Calculated properties

At the DFT-r2SCAN level, the dysprosium lead carbide Dy3PbC (space group Pm-3m) shows an E_form of -0.72 eV atom⁻¹.

At the DFT-r2SCAN level, the zirconium germanide Zr2Ge (space group I4/mmm) shows an elastic modulus c11 of 172 GPa, an elastic modulus c12 of 123 GPa, an elastic modulus c13 of 65.8 GPa, an elastic modulus c33 of 265 GPa, an elastic modulus c44 of 73.0 GPa and an elastic modulus c66 of 91.3 GPa.

According to DFT-r2SCAN, intermetallic VWNi2 (space group R-3m) (remark: the magnetic order is undecided) has a net magnetization of 0.00 μB per atom.

According to DFT-r2SCAN, the 119Sn Mössbauer parameters of intermetallic Ba2Au3Ga4Sn (space group P-4m2) has a Sn isomer shift relative to CaSnO3 or SnO2 of 2.19 mm/s, a quadrupole splitting (QS) at the Sn site of 1.36 mm/s, a main component V_zz of the EFG tensor at Sn of -16.4 ×10²¹ V/m² and an asymmetry parameter of the electric field gradient at Sn of 0.00.

According to DFT-r2SCAN, a self-trapped electron polaron in SrCuScSe2S (space group Cmcm) (remark: no self-trapped carrier was found) has a self-trapping energy of 0.00 eV.

At the DFT-r2SCAN level, the scandium gallium nitride Sc6Ga2N (space group Fm-3m) shows a B_0 of 86 GPa.

According to DFT-HSE06, Fe2OF3 (space group Amm2) has a calculated minimum direct band gap of 3.18 eV.

According to r2SCAN+rVV10, Sr2InS4 (space group P-1) has a mean atoms-in-molecules (AIM) charge on Sr of 1.55 e, a mean atoms-in-molecules (AIM) charge on In of 1.30 e and a mean atoms-in-molecules (AIM) charge on S of -1.10 e.

At the DFT-r2SCAN level, the strontium iridium hydride Sr3Ir2H12 (space group P-3m1) shows a K/G of 2.33, a speed of longitudinal sound waves of 3.54 km/s, a transverse speed of sound of 1.85 km/s, an average acoustic velocity of 2.07 km/s, a Debye temperature of 272 K and a minimum lattice contribution to the thermal conductivity of 0.78 W/(m K).

At the r2SCAN+rVV10 level, C18H46Cl2N2O2Si2 (space group P-1) shows a mean atoms-in-molecules (AIM) charge on N of -1.13 e, a mean atoms-in-molecules (AIM) charge on H of 0.06 e, a mean atoms-in-molecules (AIM) charge on Si of 3.01 e, a mean atoms-in-molecules (AIM) charge on C of -0.13 e, a mean atoms-in-molecules (AIM) charge on O of -1.41 e and a mean atoms-in-molecules (AIM) charge on Cl of -0.78 e.

According to DFT-r2SCAN, intermetallic HfNb3Fe8 (space group P3m1) has a B_0 of 167 GPa.

At the DFT-HSE06 level, Sc2Si2O7 (scandium pyrosilicate) (space group P-1) shows a calculated minimum direct band gap of 5.97 eV.

At the r2SCAN+U level, KV(SO4)2 (space group C2/m) shows a mean-field ordering temperature of 1.8 K and a Curie–Weiss temperature of -1.4 K.

At the r2SCAN+rVV10 level, intermetallic Ca3Pd4Bi8 (space group Pbam) shows an elastic modulus c11 of 80.3 GPa, an elastic modulus c12 of 43.3 GPa, an elastic modulus c13 of 37.4 GPa, an elastic modulus c22 of 91.7 GPa, an elastic modulus c23 of 49.8 GPa and an elastic modulus c33 of 93.2 GPa.

At the DFT-r2SCAN level, YAgGa2 (space group Pnma) shows a real part ε_1 of the complex permittivity for 633 nm light of 7.6 and an ε″(633 nm) of 33.

According to r2SCAN+rVV10 with HSE06 band edges, the V_W defect in W3Se4S2 (space group P-6m2) (site 2h at 1/3 2/3 0.32, in the growth that favours it most) (remark: The perfect crystal gains by a distortion that a defect or a carrier set off in another calculation, so it is probably unstable at 0 K, and these numbers are for the undistorted form) has an energy of formation for net charge 0 with the electron chemical potential at the VBM of 3.52 eV and an energy of formation for net charge -1 with the electron chemical potential at the VBM of 4.29 eV.